| formula | symmetry | theory | remark | B/G | longitudinal wave speed c_L [km/s] | S-wave velocity V_S [km/s] | v_m [km/s] | Debye temperature [K] | amorphous limit of the lattice thermal conductivity [W m-1 K-1] |
|---|---|---|---|---|---|---|---|---|---|
| Pd₅Cu₅B₂ | F-43m | r²SCAN | metallic, and in good metals electrons carry most of the heat | 3.12 | 5.20 | 2.46 | 2.77 | 359 | 1.1 |
| Au₆InSn | I4/mmm | r²SCAN | metallic, and in good metals electrons carry most of the heat | 5.68 | 3.01 | 1.13 | 1.29 | 143 | 0.41 |
| Bi₂Se₂S | Immm | r2SCAN+rVV10 | - | 1.78 | 2.98 | 1.69 | 1.88 | 182 | 0.37 |
| Sr₃Ru₂O₉ | P-1 | r²SCAN | - | 1.86 | 4.01 | 2.24 | 2.49 | 309 | 0.82 |
| NiP₄ | P2₁/c | r²SCAN | metallic, and in good metals electrons carry most of the heat | 1.64 | 6.69 | 3.88 | 4.31 | 519 | 1.3 |
| Mg₄VN₄ | P-1 | r²SCAN | - | 1.80 | 8.47 | 4.78 | 5.32 | 700 | 2.0 |
| HoMg2Cu9 | P63/mmc | r²SCAN | metallic, and in good metals electrons carry most of the heat | 2.41 | 4.80 | 2.48 | 2.78 | 342 | 0.93 |
| BiCuHfS₄ | Imma | r²SCAN | - | 2.08 | 4.29 | 2.32 | 2.59 | 275 | 0.63 |
| NaGdO2 | I41/amd | r²SCAN | - | 1.79 | 5.29 | 2.99 | 3.33 | 410 | 1.1 |
| Sc₄Co₃Ni | P4/mmm | r²SCAN | metallic, and in good metals electrons carry most of the heat | 1.56 | 5.86 | 3.44 | 3.82 | 455 | 1.1 |
| Sc₃Te₄ | Pbam | r2SCAN+rVV10 | metallic, and in good metals electrons carry most of the heat | 1.39 | 4.13 | 2.51 | 2.77 | 270 | 0.55 |
| Fe₂(SeO₄)₃ | P2₁/c | r2SCAN+U | - | 1.47 | 5.05 | 3.01 | 3.33 | 416 | 1.1 |